DFT results

PET-OMAD-S (machine-learned potential) run on WAl (P4/nmm) finished: lowest optical phonon at the zone centre (negative if imaginary) = 141.3 cm⁻¹, mean linear thermal expansion coefficient at 300 K = 7.320 10⁻⁶/K, mean Grüneisen parameter at 300 K = 1.627, heat capacity at constant pressure at 300 K = 45.76 J/(mol K), entropy at 298.15 K = 55.66 J/(mol K)
PET-OMAD-S (machine-learned potential) run on monoclinic Sc₂Se₃ (P2₁/m) finished: lowest optical phonon at the zone centre (negative if imaginary) = 61.93 cm⁻¹, mean linear thermal expansion coefficient at 300 K = 12.34 10⁻⁶/K, mean Grüneisen parameter at 300 K = 0.867, heat capacity at constant pressure at 300 K = 118.85 J/(mol K), entropy at 298.15 K = 174.00 J/(mol K)
r²SCAN run on trigonal ordered Sc₀.₅In₀.₅N (P-3m1) finished: lowest optical phonon at the zone centre (negative if imaginary) = 79.30 cm⁻¹, mean linear thermal expansion coefficient at 300 K = 9.009 10⁻⁶/K, mean Grüneisen parameter at 300 K = 1.953, heat capacity at constant pressure at 300 K = 40.68 J/(mol K), entropy at 298.15 K = 40.82 J/(mol K)
GGA-PBEsol run on LiNbO3-type MgSnO₃ finished: lowest optical phonon at the zone centre (negative if imaginary) = 187.6 cm⁻¹, mean linear thermal expansion coefficient at 300 K = 7.077 10⁻⁶/K, mean Grüneisen parameter at 300 K = 1.247, heat capacity at constant pressure at 300 K = 95.05 J/(mol K), entropy at 298.15 K = 82.25 J/(mol K)
PET-OMAD-S (machine-learned potential) run on rhombohedral RhNiSi₄ (R-3m) finished: lowest optical phonon at the zone centre (negative if imaginary) = 99.92 cm⁻¹, mean linear thermal expansion coefficient at 300 K = 10.14 10⁻⁶/K, mean Grüneisen parameter at 300 K = 1.877, heat capacity at constant pressure at 300 K = 131.88 J/(mol K), entropy at 298.15 K = 139.32 J/(mol K)
PET-OMAD-S (machine-learned potential) run on monoclinic ScSbO₄ (P2₁/c) finished: lowest optical phonon at the zone centre (negative if imaginary) = 93.76 cm⁻¹, mean linear thermal expansion coefficient at 300 K = 4.030 10⁻⁶/K, mean Grüneisen parameter at 300 K = 0.815, heat capacity at constant pressure at 300 K = 112.80 J/(mol K), entropy at 298.15 K = 104.40 J/(mol K)
PET-OMAD-S (machine-learned potential) run on cubic ordered TaW₀.₅Mo₀.₅ (F-43m) finished: lowest optical phonon at the zone centre (negative if imaginary) = 148.1 cm⁻¹, mean linear thermal expansion coefficient at 300 K = 6.047 10⁻⁶/K, mean Grüneisen parameter at 300 K = 1.721, heat capacity at constant pressure at 300 K = 47.98 J/(mol K), entropy at 298.15 K = 68.88 J/(mol K)
GGA-PBEsol run on Ca2MgNSb (P4/mmm) finished: lowest optical phonon at the zone centre (negative if imaginary) = 85.04 cm⁻¹, mean linear thermal expansion coefficient at 300 K = 13.10 10⁻⁶/K, thermal expansion coefficient across the c axis at 300 K = 13.92 10⁻⁶/K, thermal expansion coefficient along the c axis at 300 K = 11.44 10⁻⁶/K, mean Grüneisen parameter at 300 K = 1.444, heat capacity at constant pressure at 300 K = 113.60 J/(mol K)
r²SCAN run on cubic Ti₃Ga (Pm-3n) finished: lowest optical phonon at the zone centre (negative if imaginary) = 138.5 cm⁻¹, mean linear thermal expansion coefficient at 300 K = 9.428 10⁻⁶/K, mean Grüneisen parameter at 300 K = 1.414, heat capacity at constant pressure at 300 K = 97.36 J/(mol K), entropy at 298.15 K = 120.48 J/(mol K)
r²SCAN run on orthorhombic ordered Ge₀.₄Si₀.₆ (Imma) finished: lowest optical phonon at the zone centre (negative if imaginary) = 75.34 cm⁻¹, mean linear thermal expansion coefficient at 300 K = 3.494 10⁻⁶/K, mean Grüneisen parameter at 300 K = 0.550, heat capacity at constant pressure at 300 K = 21.08 J/(mol K), entropy at 298.15 K = 24.07 J/(mol K)
PET-OMAD-S (machine-learned potential) run on cubic Hf₂MoCu (Fm-3m) finished: lowest optical phonon at the zone centre (negative if imaginary) = 144.4 cm⁻¹, mean linear thermal expansion coefficient at 300 K = 8.610 10⁻⁶/K, mean Grüneisen parameter at 300 K = 1.627, heat capacity at constant pressure at 300 K = 97.24 J/(mol K), entropy at 298.15 K = 149.32 J/(mol K)
r²SCAN run on cubic ScPtBi (F-43m) finished: lowest optical phonon at the zone centre (negative if imaginary) = 132.8 cm⁻¹, mean linear thermal expansion coefficient at 300 K = 9.451 10⁻⁶/K, mean Grüneisen parameter at 300 K = 1.785, heat capacity at constant pressure at 300 K = 72.81 J/(mol K), entropy at 298.15 K = 115.17 J/(mol K)
r²SCAN run on orthorhombic ordered In₀.₅Al₀.₅Sb (Pmm2) finished: lowest optical phonon at the zone centre (negative if imaginary) = 34.05 cm⁻¹, mean linear thermal expansion coefficient at 300 K = 4.256 10⁻⁶/K, mean Grüneisen parameter at 300 K = 0.525, heat capacity at constant pressure at 300 K = 47.04 J/(mol K), entropy at 298.15 K = 77.40 J/(mol K)
GGA-PBEsol run on B11 TiAu (P4/nmm) finished: lowest optical phonon at the zone centre (negative if imaginary) = 105.2 cm⁻¹, mean linear thermal expansion coefficient at 300 K = 9.537 10⁻⁶/K, mean Grüneisen parameter at 300 K = 1.923, heat capacity at constant pressure at 300 K = 48.44 J/(mol K), entropy at 298.15 K = 70.40 J/(mol K)
GGA-PBEsol run on trigonal Mg₂LuAs₂ (P-3m1) finished: lowest optical phonon at the zone centre (negative if imaginary) = 122.8 cm⁻¹, mean linear thermal expansion coefficient at 300 K = 13.28 10⁻⁶/K, mean Grüneisen parameter at 300 K = 1.501, heat capacity at constant pressure at 300 K = 119.70 J/(mol K), entropy at 298.15 K = 171.35 J/(mol K)
PET-OMAD-S (machine-learned potential) run on tetragonal Al₂SbBi (P-4m2) finished: lowest optical phonon at the zone centre (negative if imaginary) = 56.75 cm⁻¹, mean linear thermal expansion coefficient at 300 K = 5.358 10⁻⁶/K, mean Grüneisen parameter at 300 K = 0.596, heat capacity at constant pressure at 300 K = 92.36 J/(mol K), entropy at 298.15 K = 143.88 J/(mol K)